Computed values

Mn3CrGe in Cm
functional: DFT (r2SCAN)
average partial charge on chromium by Bader partitioning: 0.32 e
average partial charge on manganese by Bader partitioning: 0.20 e
average partial charge on germanium by Bader partitioning: -0.93 e

Ca3LaBi3 in P213
functional: r2SCAN+rVV10
average partial charge on calcium by Bader partitioning: 1.38 e
average partial charge on lanthanum by Bader partitioning: 1.47 e
average partial charge on bismuth by Bader partitioning: -1.87 e

Zn5Au5Pd2 in C2/m
functional: DFT (r2SCAN)
average partial charge on palladium by Bader partitioning: -0.23 e
average partial charge on gold by Bader partitioning: -0.48 e
average partial charge on zinc by Bader partitioning: 0.57 e

Cr4CuGeS8 in F-43m
functional: DFT (r2SCAN)
average partial charge on copper by Bader partitioning: 0.59 e
average partial charge on chromium by Bader partitioning: 1.40 e
average partial charge on germanium by Bader partitioning: 1.11 e
average partial charge on sulfur by Bader partitioning: -0.91 e